Simulation summary

Ti2NbCo3 (Imma); DFT-r2SCAN; Curie temperature T_C: 526 K; MFA critical temperature T_c: 635 K; paramagnetic Curie–Weiss temperature: 629 K; magnon bandwidth W: 422 meV
PdRhGeO6 (P42nm, tetragonal); DFT-r2SCAN; principal EFG component V_zz at the Rh site: -11.2 ×10²¹ V/m²; Rh quadrupolar asymmetry parameter η_Q: 0.26; principal EFG component V_zz at the Ge site: 3.38 ×10²¹ V/m²; Ge quadrupolar asymmetry parameter η_Q: 0.39; absolute value of eQV_zz/h at the germanium nucleus: 16.0 MHz; maximum germanium nuclear quadrupole resonance (NQR) frequency: 2.64 MHz